{"compound": "W2O3I4", "space_group": "C2/m", "method": "r2SCAN+D4", "unit cell volume [Å³]": 936.0, "number of atoms in the cell": 36}
{"compound": "α-Fe2O3", "method": "PET-OMat-S (machine-learned potential)", "unit cell volume (hexagonal axes, 30 atoms) [Å³]": 318.9}
{"compound": "TaNb4Ni4P4", "space_group": "I4/m", "method": "r2SCAN", "unit cell volume [Å³]": 345.5, "number of formula units Z": 2, "volume per atom [Å³]": 13.29}
{"compound": "Hf2MoSe4Te2", "space_group": "P-6m2", "method": "rev-vdW-DF2", "unit cell volume (9 atoms) [Å³]": 229.3}
{"compound": "Ni3Cu7", "space_group": "C2/m", "method": "r2SCAN", "unit cell volume (20 atoms) [Å³]": 221.4}
{"compound": "RbScGeBr6", "space_group": "P312", "method": "PBEsol", "unit cell volume (9 atoms) [Å³]": 321.1}
{"compound": "Cs2AuCuSe2", "space_group": "C2/m", "method": "r2SCAN+D4", "unit cell volume [Å³]": 451.1, "number of atoms in the cell": 12, "volume per atom [Å³]": 37.59}
{"compound": "SrCaVMoO6", "space_group": "P4_2", "method": "r2SCAN", "unit cell volume (40 atoms) [Å³]": 468.4}
{"compound": "AgSbS2", "space_group": "R-3m", "method": "PBE", "unit cell volume (hexagonal axes, 12 atoms) [Å³]": 258.3, "volume per atom [Å³]": 21.53}
{"compound": "Pb4Te3S", "space_group": "Pm-3m", "method": "SevenNet-l3i5 (machine-learned potential)", "unit cell volume [Å³]": 269.3, "number of formula units Z": 1, "volume per atom [Å³]": 33.67}
{"compound": "Ca2Ru2GaSi", "space_group": "P4mm", "method": "HSE06", "unit cell volume [Å³]": 124.2, "number of formula units Z": 1}
{"compound": "MoRhP", "space_group": "P-62m", "method": "r2SCAN", "unit cell volume (Z = 3) [Å³]": 122.4}
{"compound": "Sr7GaTi6Ir2O24", "space_group": "P1", "method": "r2SCAN", "unit cell volume (40 atoms) [Å³]": 477.6}
{"compound": "HgPbS", "space_group": "P3m1", "method": "r2SCAN", "unit cell volume [Å³]": 87.17, "number of formula units Z": 1}
{"compound": "TiV5S6", "space_group": "P-31m", "method": "r2SCAN", "unit cell volume (Z = 1) [Å³]": 162.4}
{"compound": "CoCuAl3", "space_group": "P3m1", "method": "PBEsol", "unit cell volume [Å³]": 69.10, "number of atoms in the cell": 5}
{"compound": "HfWTi2O8", "space_group": "C222", "method": "PET-OMat-S (machine-learned potential)", "unit cell volume (Z = 2) [Å³]": 310.3}
{"compound": "Li4Ag4SO3", "space_group": "Imm2", "method": "SevenNet-0 (machine-learned potential)", "unit cell volume (Z = 2) [Å³]": 387.9, "volume per atom [Å³]": 16.16}
{"compound": "NbBe2", "space_group": "Fd-3m", "method": "r2SCAN", "unit cell volume (Z = 8) [Å³]": 278.6}
{"compound": "Ti3NbAl2C2", "space_group": "P3m1", "method": "r2SCAN", "unit cell volume (Z = 1) [Å³]": 112.0}
{"compound": "PdGeTeS2", "space_group": "C2/m", "method": "r2SCAN+rVV10", "unit cell volume (20 atoms) [Å³]": 484.8}
{"compound": "Zr5O2N", "space_group": "C2/c", "method": "r2SCAN", "unit cell volume [Å³]": 481.0, "number of atoms in the cell": 32, "volume per atom [Å³]": 15.03}
{"compound": "Ra2LaBiO6", "space_group": "C2/m", "method": "r2SCANh", "unit cell volume (20 atoms) [Å³]": 349.0}
{"compound": "La3ThH8", "space_group": "Pm-3m", "method": "r2SCAN", "unit cell volume [Å³]": 176.8, "number of atoms in the cell": 12}